DFT results

[derived from AMSET without the carriers' screening of phonons (r²SCAN's bands fitted to HSE06's, with spin-orbit coupling), and from the phonons' Boltzmann equation (r²SCAN)] Na3InO3 (P21/c), temperature: 300: figure of merit zT at 900 K and optimal electron doping, with κ_l scaled from its 300 K value = 0.1974